compound & symmetry & functional & result \\
\hline
KCo(SO4)2 & P-1 & hybrid DFT (HSE06) & maximum absolute local magnetic moment on Co (atomic-sphere integration) 3.14 μ_B \\
manganese scandium iridium oxide MnScIrO6 & P-31c & hybrid DFT (HSE06) & maximum absolute local magnetic moment on Mn (atomic-sphere integration) 2.98 μ_B; maximum absolute local magnetic moment on Ir (atomic-sphere integration) 0.88 μ_B; maximum absolute local magnetic moment on O (atomic-sphere integration) 0.19 μ_B \\
C10H6CuN4NiS4 & P42/mmc & hybrid DFT (HSE06) & maximum absolute local magnetic moment on Cu (atomic-sphere integration) 0.69 μ_B \\
tondiite Cu3Mg(OH)6Cl2 & - & hybrid DFT (HSE06) & maximum absolute local magnetic moment on Cu (atomic-sphere integration) 0.77 μ_B \\